Simulation summary

Formula; Space group; System; Functional; Median mean free path of heat carriers [nm]; Median group velocity v_g of the heat carriers [km/s]; Median phonon lifetime (heat-carrying modes) [ps]
Nb3Tl2Br9; C2/m; at a temperature of 300 K; r2SCAN+rVV10; 17; 1.2; 13
Al5W; P6322; at a temperature of 300 K; r2SCAN; 41; 3.7; 11
ScV(PO4)2; C2/m; at 300 K; r2SCAN+U; 39; 4.0; 8.5
Sr5Au2O8; I4/mmm; at 300 K; r2SCAN; 23; 2.9; 8.6
Ca2BaAs2; P-3m1; at a temperature of 600 K; r2SCAN+rVV10; 16; 2.2; 6.5
Sr3SbN; P63/mmc; at a temperature of 300 K; r2SCAN+rVV10; 11; 2.5; 4.2
PbBi2Po2S2; R-3m; at 300 K; r2SCAN+rVV10; 18; 1.2; 15
Mg3CaO4; Cmmm; at a temperature of 600 K; r2SCAN; 12; 5.2; 1.9
Zn5In2S8; I-4m2; at 300 K; r2SCAN; 150; 2.5; 57
Zr3La4O12; P-1; at a temperature of 600 K; r2SCAN; 19; 3.0; 5.5
BiSiSe3; R-3; at 600 K; r2SCAN+rVV10; 27; 1.8; 15
BeCdSi2As4; I-4; at 600 K; r2SCAN; 120; 2.5; 43
SrScO4B; Pnma; at a temperature of 600 K; r2SCAN; 9.0; 3.1; 3.0
PtPdS2; Pmmm; at a temperature of 300 K; r2SCAN; 150; 2.7; 52
SnAgTeO6; C2/c; at a temperature of 300 K; r2SCAN; 42; 2.5; 17
MgBaSi; Pnma; at a temperature of 300 K; r2SCAN; 33; 2.3; 12